Simulation summary

Task: estimate the DFT (r2SCAN) result for an isolated Te impurity in ZrCuGe2 (P4/nmm, #129) (remark: it replaces Ge; with a chemical potential of -0.12 eV for the replaced atom).
Answer: heat of solution with respect to the pure elemental solute -0.07 eV

Q: What does DFT (r2SCAN) give for an isolated Cu impurity in Mo6SbS8 (R-3, #148) (remark: it replaces Sb; with a chemical potential of -0.11 eV for the replaced atom)?
A: The heat of solution with respect to the pure elemental solute is -0.34 eV.

Task: estimate the DFT (r2SCAN) result for an isolated Mo impurity in CaZn2 (P63/mmc, #194) (remark: it replaces Zn; with a chemical potential of -0.34 eV for the replaced atom).
Answer: heat of solution with respect to the pure elemental solute 1.61 eV

Task: estimate the DFT (r2SCAN) result for an isolated Ti impurity in YPd2Ge2 (I4/mmm, #139) (remark: it replaces Pd; with a chemical potential of -0.97 eV for the replaced atom).
Answer: heat of solution with respect to the pure elemental solute -0.72 eV

Task: estimate the DFT (r2SCAN) result for an isolated Sn impurity in monoclinic Nb6C5 (remark: it replaces Nb; with a chemical potential of -1.28 eV for the replaced atom).
Answer: heat of solution with respect to the pure elemental solute 4.14 eV

Task: estimate the DFT (r2SCAN) result for an isolated Cu impurity in WC-type ZrTe (remark: it replaces Zr; with a chemical potential of -0.74 eV for the replaced atom).
Answer: heat of solution with respect to the pure elemental solute 1.64 eV

Task: estimate the DFT (r2SCAN) result for an isolated Fe impurity in YB6 (Pm-3m, #221) (remark: it replaces Y; with a chemical potential of -3.23 eV for the replaced atom).
Answer: heat of solution with respect to the pure elemental solute 1.22 eV

Task: estimate the DFT (r2SCAN) result for an isolated Pt impurity in SrPdIn4 (Cmcm, #63) (remark: it replaces Pd; with a chemical potential of -1.14 eV for the replaced atom).
Answer: heat of solution with respect to the pure elemental solute -1.49 eV

Task: estimate the DFT (r2SCAN) result for a dilute Cu solute in D023 MnPd3 (I4/mmm) (remark: it replaces Pd; with a chemical potential of -0.09 eV for the replaced atom).
Answer: heat of solution with respect to the pure elemental solute -0.08 eV

Q: What does r2SCAN+rVV10 give for an isolated Mg impurity in In4As3Se (I-42m, #121) (remark: it replaces In; with a chemical potential of -0.58 eV for the replaced atom)?
A: The heat of solution with respect to the pure elemental solute is -2.23 eV.

Task: estimate the DFT (r2SCAN) result for dilute B-site C (C_B) in CaLaCo4B4 (P4/mmm, #123) (remark: with a chemical potential of -0.79 eV for the replaced atom).
Answer: heat of solution with respect to the pure elemental solute -0.16 eV

Q: What does DFT (r2SCAN) give for an isolated Co impurity in Cr2AlC MAX phase (P63/mmc, #194) (remark: it replaces Cr; with a chemical potential of -0.06 eV for the replaced atom)?
A: The heat of solution with respect to the pure elemental solute is 0.60 eV.

Task: estimate the DFT (r2SCAN) result for a dilute Al solute in Co23B6 (Fm-3m) (remark: it replaces Co; with a chemical potential of 0.0 eV for the replaced atom).
Answer: heat of solution with respect to the pure elemental solute -1.16 eV

Task: estimate the DFT (r2SCAN) result for an isolated Ag impurity in L10 CoPt (P4/mmm, #123) (remark: it replaces Co; with a chemical potential of -0.1 eV for the replaced atom).
Answer: heat of solution with respect to the pure elemental solute 0.73 eV

Task: estimate the DFT (r2SCAN) result for an isolated Cr impurity in FeB4 (Pnnm, #58) (remark: it replaces Fe; with a chemical potential of -0.53 eV for the replaced atom).
Answer: heat of solution with respect to the pure elemental solute -1.46 eV